Compound  Functional  p-type limit of EF − EV(G0W0) [eV]  n-type pinning energy below the G0W0 conduction band minimum [eV]
2H-AlN  r2SCAN for the defects, against the other code's G0W0 band edges  0.85  -0.06